HfMoSb₄ (Cm) by r2SCAN+rVV10 => unit cell volume (12 atoms) 273.8 Å³
Na₂ZnTe₂ (P2₁/c) by SevenNet-l3i5 (machine-learned potential) => unit cell volume 613.2 Å³, number of atoms in the cell 20
Ag2ScGaSSe3 (P1) by r2SCAN+D3(BJ)-ATM+SOC => cell volume V (Z = 1) 199.6 Å³
LaNiRuGe₂ (F222) by GGA-PBEsol => unit cell volume (20 atoms) 352.0 Å³
TaMoW₆ (Cmmm) by BLYP => conventional cell volume 270.5 Å³, number of formula units Z 2, volume per atom 16.91 Å³
CuZn₂O₃ (P6₃mc) by GGA-PBEsol => conventional cell volume 140.5 Å³, number of atoms in the cell 12, volume per atom 11.70 Å³
Ga6AlP6As (R3m) by GGA-PBEsol => unit cell volume (hexagonal axes) 860.6 Å³, number of formula units Z 3
VS2 (Cmce) by rev-vdW-DF2 => unit cell volume (Z = 8) 403.6 Å³
BiAlTeO6 (P312) by r²SCAN => unit-cell volume 112.0 Å³, number of formula units Z 1, volume per atom 12.45 Å³
ZrGeO4 (I41/a) by GGA-PBEsol => cell volume V 249.8 Å³, number of atoms in the cell 24
AlY₄Ga₃ (P4/mmm) by GGA-PBEsol => cell volume 176.7 Å³, number of formula units Z 1
WHfSi₂ (P2₁/m) by PET-OMat-S (machine-learned potential) => volume of the conventional unit cell 124.9 Å³, number of formula units Z 2